YNiMn in Pmma
functional: PBEsol+DMFT
Sommerfeld coefficient γ: 17.856 mJ/(mol K²)

RuHfBaAs₂ in I4̄m2, with the lattice vectors of BaTaRuAs₂
functional: PBEsol+DMFT
Sommerfeld coefficient γ: 7.430 mJ/(mol K²)

AlAuTi in P6̄m2, (112̄0) surface plane, thickness t = 4.3 Å
functional: PBEsol+DMFT
Sommerfeld coefficient γ: 13.137 mJ/(mol K²)

Ti2Co5NiAl4 in I4/mmm, +0.5% uniaxial strain along [001]
functional: PBEsol+DMFT
Sommerfeld coefficient γ: 31.50 mJ/(mol K²)

HfNbSe2Te2 in P3m1
functional: PBEsol+DMFT
Sommerfeld coefficient γ: 10.686 mJ/(mol K²)

CuRhZrSi₂ in F222
functional: PBEsol+DMFT
Sommerfeld coefficient γ: 6.295 mJ/(mol K²)

InZnTiHf in P4mm
functional: PBEsol+DMFT
Sommerfeld coefficient γ: 12.796 mJ/(mol K²)

PtNi₂Zr₅ in P4̄m2
functional: PBEsol+DMFT
Sommerfeld coefficient γ: 18.680 mJ/(mol K²)